Simulation summary

Calculations on MgTi2O4 (space group Fd-3m) ((111)-plane biaxial strain: -1.2%) with PBEsol+DMFT yield a Sommerfeld coefficient γ of 20.076 mJ/(mol K²).
With r²SCAN+rVV10, we obtain for Mn3AlTe6 (space group Pm) a constant-volume heat capacity at 50 K of 116 J/(mol K), a constant-volume heat capacity at 100 K of 186 J/(mol K), a constant-volume heat capacity at 200 K of 228 J/(mol K), a constant-volume heat capacity at 298 K of 239 J/(mol K), a constant-volume heat capacity at 600 K of 247 J/(mol K) and a constant-volume heat capacity at 1000 K of 248 J/(mol K).
Calculations on NbRuSn (space group P-62m) with r2SCAN yield a distance to the convex hull of 101 meV atom⁻¹, a cohesive energy (E_coh) of 5.56 eV atom⁻¹, a N(EF) of 0.39 per eV per atom, an unenhanced Sommerfeld coefficient γ of 2.73 mJ/(mol K²), a ρ of 10.04 g/cm^3 and a formation energy per atom including spin-orbit coupling of -0.233 eV atom⁻¹.
With r²SCAN, harmonic, at constant volume, we obtain for BaZn2Sb2 (space group Pnma) a lattice specific heat at 298 K in the harmonic approximation (r2SCAN) of 121.5 J/(mol K).
Calculations on ScMgRhZn (space group F-43m) with r2SCAN yield a distance to the convex hull of 89 meV atom⁻¹, a cohesive energy (E_coh) of 3.69 eV atom⁻¹, a N(EF) of 0.53 per eV per atom, an unenhanced Sommerfeld coefficient γ of 5.04 mJ/(mol K²) and a ρ of 5.96 g/cm^3.
Calculations on amorphous Ge28Se62S10 (at.%) with r²SCAN+rVV10 (remark: a learned potential made the glass) yield a S_vib(300 K) of 4.67 k_B per atom and a ZPE of 30.6 meV atom⁻¹.
Calculations on FeRuAl2 (space group P4/mmm) with PBEsol+DMFT yield a Sommerfeld coefficient γ of 23.272 mJ/(mol K²).
Calculations on CrMoAs2 (space group Pmc21) (at 12 GPa) with PBEsol+DMFT yield a Sommerfeld coefficient γ of 11.232 mJ/(mol K²).
Calculations on LiAcPd2Ge2 (space group P-3m1) with r2SCAN yield a distance to the convex hull of 0.0 meV atom⁻¹, a cohesive energy (E_coh) of 4.30 eV atom⁻¹, a N(EF) of 0.40 per eV per atom, an unenhanced Sommerfeld coefficient γ of 5.58 mJ/(mol K²), a ρ of 8.34 g/cm^3 and a formation energy per atom including spin-orbit coupling of -0.791 eV atom⁻¹.
Calculations on the (100) surface plane of TiNb2B2 (space group P4/mbm) (12.2 Å thick film) with PBEsol+DMFT yield a Sommerfeld coefficient γ of 13.060 mJ/(mol K²).
Calculations on NaTlSb2TeS3 (space group P-1) with a learned potential, harmonic, on a structure that the potential relaxed and DFT didn't yield a first phononic band gap edge ratio from a machine-learned interatomic potential (upper/lower, 1 when there is no gap) of 1.35, a zero-point energy from a machine-learned potential of 24.7 meV atom⁻¹ and a vibrational entropy at 298 K from a machine-learning potential of 338.4 J/(mol K).
Calculations on famatinite Cu3SbS4 (space group I-42m) with r2SCAN yield a constant-volume heat capacity at 50 K of 60.0 J/(mol K), a constant-volume heat capacity at 100 K of 116.0 J/(mol K), a constant-volume heat capacity at 200 K of 168.0 J/(mol K), a constant-volume heat capacity at 298 K of 184.0 J/(mol K), a constant-volume heat capacity at 600 K of 195.2 J/(mol K) and a constant-volume heat capacity at 1000 K of 198.4 J/(mol K).
With r2SCAN, we obtain for RbSm2CuS4 (space group Cmcm) a vibrational entropy S_vib at T = 50 K of 34.4 J/(mol K), a vibrational entropy S_vib at T = 100 K of 100.8 J/(mol K), a vibrational entropy S_vib at T = 200 K of 207.2 J/(mol K), a vibrational entropy S_vib at T = 298 K of 279.2 J/(mol K), a vibrational entropy S_vib at T = 600 K of 414.4 J/(mol K) and a vibrational entropy S_vib at T = 1000 K of 515.2 J/(mol K).
Calculations on Y2RhAuAl4 (space group Amm2) with PBEsol+DMFT yield a Sommerfeld coefficient γ of 7.864 mJ/(mol K²).
Calculations on MgTiRuIr (space group F-43m) (+2% biaxial strain in the (111) plane) with PBEsol+DMFT yield a Sommerfeld coefficient γ of 7.332 mJ/(mol K²).
With r2SCAN, we obtain for Ag5Al4 (space group I4/mmm) a distance to the convex hull of 55 meV atom⁻¹, a cohesive energy (E_coh) of 3.18 eV atom⁻¹, a N(EF) of 0.33 per eV per atom, an unenhanced Sommerfeld coefficient γ of 6.93 mJ/(mol K²) and a ρ of 7.28 g/cm^3.